DFT results

[r²SCAN+rVV10 shifted to the HSE06 gap] RbVP2S7 [C2]: refractive index n (λ → ∞) = 2.21, ε_∞ = 4.90, 589 nm refractive index = 2.32, birefringence Δn at long wavelengths = 0.164, birefringence at 589 nm = 0.219, energy at which direct absorption first reaches 1 per micrometre = 2.48 eV
[r²SCAN] NbRu [P4/mmm] (remark: has imaginary modes; without LO-TO splitting): top zone-centre optical mode = 154 cm⁻¹
[HSE06 with spin–orbit coupling] MgHgTe2 [R3m]: undoped Seebeck coefficient at 600 K in the density-of-states scattering model = -625 μV/K, undoped Seebeck coefficient at 900 K in the density-of-states scattering model = -416 μV/K
[HSE06] La3AsO3(100) [C2/m], outermost layer O, subsurface La, from the bulk band edges: CBM depth below vacuum = 1.17 eV
[HISS] TaMo5 [Cmmm]: average DOS within approximately ±0.2 eV of the Fermi level = 0.364 states/eV per atom
[r²SCAN] YMgCo2 [P2/m]: net magnetization = 0.80 μ_B/atom
[r²SCAN+rVV10] lithium phosphate (100) (Pnma) on copper zinc silicon sulfide (110) (Pmn2_1): work of interfacial separation = 0.396 J m⁻², d_min (film–substrate) = 2.04 angstrom, interface dipole barrier = -0.818 eV
[r²SCAN+U+rVV10] Hg3VS2F6 [C2/m], evaluated at temperature T = 300 K: median group velocity v_g of the heat carriers in the most thermally resistive direction = 0.85 km s⁻¹, median lifetime of heat-carrying phonons along the direction of lowest thermal conductivity = 9.3 ps